Formula	Symmetry	Functional	Net magnetic moment [μB per formula unit]
NaRbO	P4/nmm, no. 129	rev-vdW-DF2	0.00
VZr	P4/nmm, no. 129	DFT (r2SCAN)	0.00